Simulation summary

Within a dielectric-dependent hybrid with spin–orbit coupling, β-Al0.25Ga1.75O3/β-Al0.75In0.5Ga0.75O3 on β-Al0.75In0.5Ga0.75O3(001) (remark: this method failed a lab check: barrier for holes) is found to have a valence band discontinuity ΔE_v (positive if higher in the first layer) of 0.008 eV.
Within a dielectric-dependent hybrid with spin–orbit coupling, CaZrO3/KNbO3 on CaZrO3(001) is found to have a valence band discontinuity ΔE_v (positive if higher in the first layer) of -0.548 eV, a theoretical bandgap of the first layer of 6.155 eV and a theoretical bandgap of the second layer of 2.868 eV.
the In0.3125Al0.25Ga0.4375As–Si1−xGex (x = 0.96875) heterointerface, pseudomorphic on GaAs(110) was studied in HSE06 with spin–orbit coupling, where its valence band discontinuity ΔE_v (positive if higher in the first layer) equals -0.545 eV, its theoretical bandgap of the first layer equals 1.29 eV and its theoretical bandgap of the second layer equals 0.720 eV.
the LaxBi1−xScO3 (x = 0.5)–BaTixGe1−xO3 (x = 0.25) heterointerface, pseudomorphic on BaTi0.25Ge0.75O3(001) was studied in a dielectric-dependent hybrid with spin–orbit coupling, where its valence band discontinuity ΔE_v (positive if higher in the first layer) equals 1.121 eV, its theoretical bandgap of the first layer equals 3.770 eV and its theoretical bandgap of the second layer equals 3.231 eV.